At the r2SCAN level, tetragonal ZnAgTb$_{2}$ (P4/mmm) shows a volume of the unit cell (4 atoms) of 92.52 Å³ and a volume per atom of 23.13 Å³. According to r2SCAN, rhombohedral Co$_{3}$FeSc$_{2}$ (R$\bar{3}$m) has a volume of the unit cell (hexagonal axes) of 250.2 Å³ and a number of atoms in the cell of 18. At the r²SCAN+D4 level, rhombohedral Pt$_{2}$Te$_{3}$ (R$\bar{3}$m) shows a volume of the unit cell (hexagonal axes, 30 atoms) of 723.6 Å³ and a volume per atom of 24.12 Å³. At the r2SCAN level, trigonal PbMg$_{2}$S$_{3}$ (P$\bar{3}$m1) shows a volume of the unit cell (Z = 1) of 122.6 Å³. According to r2SCAN, tetragonal Pt$_{6}$HfSc (P4/mmm) has a volume of the unit cell (8 atoms) of 127.3 Å³. According to r2SCAN, rhombohedral Mo$_{4}$Li$_{5}$Cs$_{3}$O$_{16}$ (R3) has a volume of the unit cell (hexagonal axes) of 1620 Å³ and a number of formula units Z of 3. At the PBE+D3(BJ) level, PbFCl-type BiOBr shows a volume of the unit cell of 125.7 Å³, a number of atoms in the cell of 6 and a volume per atom of 20.94 Å³. At the r²SCAN+D4 level, tetragonal WUO$_{6}$ (P4) shows a volume of the unit cell of 123.6 Å³, a number of formula units Z of 1 and a volume per atom of 15.45 Å³. At the r2SCAN level, monoclinic InAl$_{3}$Mg$_{2}$Te$_{8}$ (Pm) shows a volume of the unit cell of 471.1 Å³ and a number of formula units Z of 1. According to r2SCAN, L12 Mn3Ge (Pm-3m) has a volume of the unit cell (4 atoms) of 55.44 Å³. At the r2SCAN level, tetragonal Hg$_{7}$F$_{12}$ (P4/mmm) shows a volume of the unit cell (Z = 1) of 289.4 Å³. At the r²SCAN+U level, hexagonal NiCsO$_{2}$ (P6/mmm) shows a volume of the unit cell of 474.7 Å³ and a number of formula units Z of 6. At the PBEsol level, tetragonal Ag$_{2}$IrTi (P4/mmm) shows a volume of the unit cell (4 atoms) of 62.02 Å³ and a volume per atom of 15.51 Å³. According to PBEsol, rhombohedral Zr$_{2}$Hf$_{3}$O$_{4}$N (R3m) has a volume of the unit cell (hexagonal axes, 30 atoms) of 348.5 Å³. At the r2SCAN level, cubic NbTi (Pm$\bar{3}$m) shows a volume of the unit cell (2 atoms) of 35.42 Å³ and a volume per atom of 17.71 Å³. According to MS2, CaPdO3 (Cmcm) has a volume of the unit cell of 225.3 Å³, a number of formula units Z of 4 and a volume per atom of 11.27 Å³.